First-principles data

W2Ta in P-3m1
functional: MACE-MPA-0 (machine-learned potential)
unit-cell volume: 50.08 Å³
number of formula units Z: 1
volume per atom: 16.69 Å³

In1 S6 Sc3 in #5
functional: DFT-r2SCAN
unit cell volume: 873.2 Å³
number of formula units Z: 4

O16 Pd1 Si7 in #5
functional: r2SCAN0
unit cell volume: 720.0 Å³
number of formula units Z: 2

Ag1 B1 O2 in #15
functional: vdW-DF3-opt2
unit cell volume: 195.9 Å³
number of atoms in the cell: 16